Cu₂B₂TeSe₃ (P2₁) by DFT-HSE06 => cell volume per atom 18 Å3/atom
AuPS4 (P-1) by r2SCAN+rVV10 => energy above the convex hull 0.0 meV atom⁻¹, cohesive energy (E_coh) 3.46 eV atom⁻¹, mass per unit volume 3.86 g/cm³, E_form (SOC) -0.187 eV atom⁻¹
LaPdGe (P6̄m2) by DFT-r2SCAN => Ge 4s PDOS per atom integrated over occupied states 1.4, centre of gravity of the occupied Ge 4s states with respect to the Fermi energy -8.40 eV, Ge 4p PDOS per atom integrated over occupied states 2.9, centre of gravity of the occupied Ge 4p states with respect to the Fermi energy -2.20 eV
La₅CuZn₄ (P4/mmm) by DFT-r2SCAN => CIELAB lightness L* 83, a* (CIELAB colour) -3, colour coordinate b* -2, C* 4
SrCaMg₄Si₂Sn₂ (Amm2) by HSE12 => calculated band-gap energy 0.0 eV
Al₃AsSb₂ (P3m1) by optB86b-vdW => calculated band-gap energy 0.4 eV
BaLa₂TeO₇ (P2₁/c) by DFT-r2SCAN => elastic constant C46 -0.8 GPa
C₁₂H₁₄Cl₂N₄Pd₂ (P2₁/c) by r2SCAN+rVV10 => electron effective mass 9.90 m0
PtAgCu (P3m1) by EAM (force field) (remark: without LO-TO splitting) => highest phonon wavenumber at q = 0 (without LO–TO splitting) 207 cm⁻¹
C₁₂H₁₉N₅O₂ (P1̄) by DFT-HSE06 => calculated band-gap energy 3.5 eV
Al₄NPAs₂ (Pmm2), carbon atom occupying a nitrogen lattice site (C_N), 1 of 4 replaced by DFT-r2SCAN => density of states within about 0.4 eV of the Fermi energy 0.166 states/eV per atom
magnesium pyrovanadate (C2/m) by DFT-r2SCAN (remark: doubtful: two programs disagree under PBEsol) => lowest optical phonon frequency at Γ (imaginary shown as negative) 96.68 cm⁻¹
AuAsTe₄ (C2/m) by r2SCAN+rVV10 => interband ε_2 at 0.5 eV 154, interband ε_2 at 0.75 eV 129, interband ε_2 at 1 eV 71, interband ε_2 at 1.25 eV 36, interband ε_2 at 1.5 eV 19, interband ε_2 at 2 eV 9.9
amorphous SiO₂-ZnO-ZrO₂ (molar ratio 53:36:11) by r2SCAN+rVV10 (remark: a learned potential made the glass) => mass density ρ_m 3.540 g/cm³, modulus of elasticity 78.379 GPa, cation coordination number (mean) 4.257, mean bond distance 1.825 angstrom, formation energy -2.645 eV atom⁻¹
Sr₂ZnS₃ (Pnma), at 600 kelvin by DFT-r2SCAN => κ_lat (a axis) 0.92 W/(m·K), lattice thermal conductivity along [010] 1.5 W/(m·K), κ_ph ∥ c 0.85 W/(m·K)
Nb₄SnB₂As (P6̄m2) by DFT-r2SCAN => average Nb Bader charge 1.23 e, average Sn Bader charge -0.63 e, average B Bader charge -1.61 e, average As Bader charge -1.08 e
ordered Hf₀.₇₅Ti₀.₂₅O₂ (R3̄m) by rSCAN => electron effective mass 2.76 m0
NaCoCl₄ (P1̄) by DFT-HSE06 => max abs(m) in Co atomic spheres 3.03 μ_B, max abs(m) in Cl atomic spheres 0.20 μ_B
triiron aluminide (Fm3̄m) by DFT (LDA) (remark: doubtful) => lowest optical phonon frequency at Γ (imaginary shown as negative) 240.3 cm⁻¹
Ir₃Se₈ (R3̄) by DFT-r2SCAN => mean Ir Bader volume 17.5 Å³, mean Se Bader volume 20.7 Å³
Na₂CaNpSe₄ (P2/m) by r2SCAN+rVV10 => NN Np–Se separation 2.79 angstrom, NN Ca–Se separation 2.93 angstrom, NN Na–Se separation 2.95 angstrom
Pt₂GaSi (Pmmn) by DFT-r2SCAN => EFG tensor eigenvalue V_zz for Ga 3.38 ×10²¹ V/m², asymmetry parameter η of the Ga EFG tensor 0.89, unsigned quadrupole coupling constant (QCC) of Ga 14.0 MHz, position of the highest-frequency peak in the gallium NQR spectrum 7.85 MHz, EFG tensor eigenvalue V_zz for Si -0.67 ×10²¹ V/m²
GdSbS (P4/nmm) by DFT-HSE06 => calculated band-gap energy 0.0 eV
RhPtAl₂ (P4/mmm) by DFT-r2SCAN => Fermi-level density of states g(E_F) in the presence of SOC 0.40 per eV per atom, cohesive energy with SOC 5.44 eV atom⁻¹
Cd₃SnCl₈ (R3̄m) by r2SCAN+rVV10 => NN Cd–Cl separation 2.64 angstrom, NN Sn–Cl separation 2.82 angstrom
ZnPo (F-43m) by LDA (VWN) => calculated band-gap energy 0.0 eV
BaGdCl5 (C2/c) by r2SCAN+rVV10 => RMS atomic displacement (Ba, a axis, 298 K) 0.117 angstrom, √⟨u_b²⟩ of Ba at 298 K 0.115 angstrom, rms displacement of Ba along c at 298 K 0.139 angstrom, RMS atomic displacement (Gd, a axis, 298 K) 0.105 angstrom, √⟨u_b²⟩ of Gd at 298 K 0.096 angstrom, rms displacement of Gd along c at 298 K 0.096 angstrom
NiCrSe₂ (P2₁/c) by r2SCAN+rVV10 => average Ni Bader charge 0.22 e, average Cr Bader charge 1.09 e, average Se Bader charge -0.65 e
Mn2FeGe, (110) film, about 8 Å thick by DFT-PBEsol (remark: doubtful) => work function Φ 4.7 eV
vanadium(III) oxide chloride (Pmmn) by r2SCAN+U+rVV10 => average V Bader charge 1.90 e, average O Bader charge -1.27 e, average Cl Bader charge -0.63 e
LiBa₂CuAs₂ (P6̄m2) by r2SCAN+rVV10 => E_f -1.0 eV atom⁻¹
Sc₅PdIn₄ (P4/mmm) by DFT-r2SCAN => ⟨ε_2^inter⟩ (800–2500 nm) 27